Simulation summary

Y₅Rh₂O₁₂ (space group No. 12), pressure: 16 GPa
functional: r2SCAN
density of states within about 0.4 eV of the Fermi energy: 0.221 states/eV per atom
DOS spin polarization near E_F: -81.95 %
largest atomic spin magnetic moment: 0.753 μB